Calculated properties

Calculations on MnCr$_{2}$Te$_{4}$ (Fd-3m) with r²SCAN+rVV10 yield a principal EFG component V$_{zz}$ at the Mn site of 0.00 ×10²¹ V/m², a principal EFG component V$_{zz}$ at the Cr site of -1.06 ×10²¹ V/m², an EFG asymmetry parameter η at the Cr site of 0.00, an absolute value of the nuclear quadrupole coupling constant of chromium of 3.84 MHz, a maximum chromium nuclear quadrupole resonance (NQR) frequency of 1.92 MHz and a principal EFG component V$_{zz}$ at the Te site of 2.76 ×10²¹ V/m².